| formula | theory | interface energy E_int [J m-2] |
|---|---|---|
| V on a GaSb(110) substrate | DFT-r2SCAN | 0.62 |
| RhBi on GaN(000-1) | DFT-r2SCAN | 1.85 |
| ScIr₂ on a Ge(110) substrate | DFT-r2SCAN | 0.22 |
| Pt₂Si on an AlN(101̄0) substrate | DFT-r2SCAN | 1.88 |
| Hf₅Si₃ on a Si(110) substrate, with Y segregated at the interface | DFT-r2SCAN | 0.39 |
| Au on InAlP2(110) | DFT-r2SCAN | 0.55 |
| La on a BP(001) substrate | DFT-r2SCAN | -1.56 |
| Sr on a ZnSe(110) substrate | DFT-r2SCAN | -3.85 |
| Zr₂Cu on a H-terminated diamond(100) substrate | DFT-r2SCAN | 1.76 |
| NbIr3 on 6H-SiC(000-1) | DFT-r2SCAN | 1.40 |
| Ru on a BeTe(001) substrate | DFT-r2SCAN | 1.72 |
| Y5Si3 on Si(111), with segregated As | DFT-r2SCAN | -0.21 |